Calculated properties

[DFT (PBEsol)] tetragonal SnZrO₃ (P4mm): volume of the conventional unit cell (Z = 1) = 70.75 Å³